{"formula": "ScCd7", "sg": "Cmcm", "xc": "r²SCAN", "magnetic moment [μB/formula unit]": 0.00}